Calculated properties

Task: estimate the DFT-HSE06 result for a vacancy on the Zn sublattice (V_{Zn}) in ZnGa2SiAs4 [#121] (remark: further charges may be stable).
Answer: (+2/-2) defect level above the top of the valence band 0.13 eV and (+2/-2) defect level below the bottom of the conduction band 1.55 eV

Task: estimate the DFT-r2SCAN result for V6FeSn [#200] (remark: With all its spins parallel, the crystal lies 6.2 meV per spin above this order in r2SCAN, which is far less than in the model. So its spins don't follow the model, and none of these values can be relied on).
Answer: antiferromagnetic transition temperature 191 K, molecular-field ordering temperature 273 K, TCW -253 K, magnon band width 251 meV, maximum magnon velocity 25 km s⁻¹ and smallest spin wave velocity 12 km s⁻¹

Q: What does DFT-r2SCAN give for Sr2Au3Al4Sb [P-4m2]?
A: The interband imaginary permittivity ε″ at 3 eV is 14 and the interband imaginary permittivity ε″ at 5 eV is 4.6.

Task: estimate the r²SCAN+rVV10 result for InAlSe3 [#36].
Answer: C44 3.5 GPa, C55 24.6 GPa and C66 12.9 GPa

Q: What does DFT-PBEsol give for RbAgSe [P4/nmm]?
A: The G_VRH is 12.75 GPa, the VRH Young's modulus is 33.01 GPa, the second-order elastic constant C11 is 52.49 GPa, the second-order elastic constant C12 is 9.81 GPa and the second-order elastic constant C13 is 19.54 GPa.

Q: What does DFT-r2SCAN give for MgZr4N5 [#87]?
A: The centroid of the Mg-projected phonon DOS is 296 1/cm, the centroid of the Zr-projected phonon DOS is 203 1/cm and the centroid of the N-projected phonon DOS is 484 1/cm.

Task: estimate the DFT-r2SCAN result for Sc4C2SbS [P-6m2].
Answer: DOS(EF) 0.16 per eV per atom

Task: estimate the HSE06 + spin-orbit coupling result for p-type transport in chalcopyrite ZnGeN2.
Answer: maximum power factor per unit relaxation time (PF/τ) at 300 K 20 ×10¹⁰ W/(m K² s), maximum power factor per unit relaxation time (PF/τ) at 600 K 57 ×10¹⁰ W/(m K² s) and maximum power factor per unit relaxation time (PF/τ) at 900 K 89 ×10¹⁰ W/(m K² s)

Task: estimate the r²SCAN+rVV10 result for KLiHfCl6 [#163].
Answer: energy above the convex hull 18 meV atom⁻¹, cohesive energy per atom 4.13 eV/atom, D_calc 2.97 g/cm³ and formation energy E_f calculated with spin–orbit coupling (SOC) -2.233 eV/atom

Q: What does r²SCAN + spin-orbit coupling give for Bi2O2Te [#139] (remark: The undoped crystal's own electrons and holes change the coefficient by 10 μV/K or more up to 10²⁰ per cm³ at 300 K, up to 10²⁰ at 600 K and up to 10²⁰ at 900 K, and the second set's often at heavier doping and lower temperature too. Those values, of which some even have their sign reversed, hang on the overlap, and on giving electrons and holes the same relaxation time. r2SCAN can close a real gap. HSE06 gives these bands a gap of 0.05 eV)?
A: The Seebeck coefficient along a at zero doping and T = 300 K is 39 uV/K, the Seebeck coefficient along a at zero doping and T = 600 K is 17 uV/K, the Seebeck coefficient along a at zero doping and T = 900 K is 4 uV/K, the Seebeck coefficient Sc of the undoped material at 300 K is -94 uV/K, the Seebeck coefficient Sc of the undoped material at 600 K is -124 uV/K and the Seebeck coefficient Sc of the undoped material at 900 K is -137 uV/K.

Task: estimate the r²SCAN+rVV10 result for Mo4S3Se2Te3 [#6].
Answer: a-axis lattice constant 5.751 Å, b-axis length 3.345 Å and lattice parameter c 13.55 Å

Task: estimate the r²SCAN+SOC result for Sr8PtAu [#12].
Answer: formation enthalpy -0.39 eV/atom